First-principles data

Hf₃Zr₂NbN₆ (hafnium zirconium niobium nitride) [C2/m, no. 12] was studied in DFT (r2SCAN), where its principal component of the electric field gradient at the zirconium site equals -1.41 ×10²¹ V/m², its Zr quadrupolar asymmetry parameter ηQ equals 0.09, its Zr NQCC (absolute value) equals 5.98 MHz, its highest ν_NQR(Zr) equals 1.79 MHz, its principal component of the electric field gradient at the niobium site equals -0.51 ×10²¹ V/m² and its Nb quadrupolar asymmetry parameter ηQ equals 0.24.
Within r²SCAN+U and HSE06, Ag₃FeAs₂O₈ [C2/m, no. 12] (remark: has imaginary modes) is found to have an ε∞ of 4.14, an index of refraction of 2.03, a Δn of 0.034, a below-gap reflectance of 0.116, an electronic polarizability volume of 21.9 Å³ per formula unit and a frequency of the highest polar LO mode of 884 cm⁻¹.
Within r²SCAN shifted to the HSE06 gap, ZrSnO4 [I41/a] is found to have a long-wavelength refractive index of 2.09, an ε∞ of 4.37, a n at 589 nm of 2.13, a long-wavelength Δn of 0.070, an optical birefringence at 589 nm of 0.075 and a constringence of 36.
Within DFT (r2SCAN), PmTb3S6 [P21/m] is found to have a dNN(Tb–S) of 2.67 angstrom and a dNN(Pm–S) of 2.88 angstrom.
Within r²SCAN+U, LiZn₂Mn₃O₈ (lithium zinc manganese oxide) [C2/m, no. 12] is found to have a net spin moment of 0.71 μ_B/atom.
Within DFT (r2SCAN), Cs₂Tl₂CaCl₆ (cesium thallium calcium chloride) [C2/m, no. 12] is found to have a r²SCAN bandgap excluding SOC of 4.27 eV.
Within HSE03, the (100) surface of Sr2CuFeO3S [P4/nmm] (3.8 Å film) is found to have a highest spin magnetic moment among all atomic sites of 3.834 μB.
Within DFT (r2SCAN), ZrHfN₂O [I4mm, no. 107] is found to have a heat of formation of -2.47 eV per atom.
Within r²SCAN+rVV10, CaAl₄O₇(100) on a BeTe(100) substrate is found to have an ideal work of separation (W_sep) of 1.15 J m-2, a shortest film–substrate distance of 1.49 angstrom and an interface dipole of -2.35 eV.
The point defect F_O in Al₂SrGeO₆ [C2/c, no. 15] (8f (0.18, 0.02, 0.08), growth conditions giving the lowest defect formation energy) was studied in r²SCAN with HSE06 band edges (remark: further charges may be stable), where its defect formation energy of the +1 charge state for EF at the valence band edge equals -1.91 eV, its defect formation energy of the 0 charge state for EF at the valence band edge equals 2.38 eV and its defect formation energy of the -1 charge state for EF at the valence band edge equals 8.21 eV.
the Ce-Ir compound CeIr₃ [R-3m, no. 166] (ε_[11-20] = +0.8%, uniaxial) was studied in DFT (r2SCAN), where its density of states within about 0.4 eV of the Fermi energy equals 1.395 states/eV per atom, its strain energy per atom equals 0.630 meV per atom and its uniaxial stress (tension positive) equals 0.962 GPa.
CaCuO₂ (calcium copper oxide) [Cmcm, no. 63] was studied in DFT (r2SCAN), where its averaged Ca self-IFC equals 123 N/m, its averaged Cu self-IFC equals 268 N/m and its averaged O self-IFC equals 164 N/m.